Simulation summary

AgMg2ScSe4 in #65, start: r²SCAN
functional: G₀W₀@r2SCAN
least direct gap by G0W0 from r2SCAN: 2.80 eV

Al2InN3 in #36
functional: G₀W₀@r2SCAN
least direct gap by G0W0 from r2SCAN: 3.96 eV
excess of the least direct gap over the band gap by G0W0 from r2SCAN: 0.00 eV

P2O5 in C2
functional: G₀W₀@r2SCAN
least direct gap by G0W0 from r2SCAN: 9.15 eV
excess of the least direct gap over the band gap by G0W0 from r2SCAN: 0.05 eV